Calculated properties

Q: What does r2SCAN+U give for Li4Ni3Ti3Sn2O16 in No. 1?
A: The electrons per atom (filled shells, Ni 3d) is 8.1, the band centre from the valence band top (filled shells, Ni 3d) is -3.23 eV, the electrons per atom (filled shells, Ti 3d) is 1.9, the band centre from the valence band top (filled shells, Ti 3d) is -3.91 eV, the electrons per atom (filled shells, Sn 5s) is 0.6 and the band centre from the valence band top (filled shells, Sn 5s) is -6.93 eV.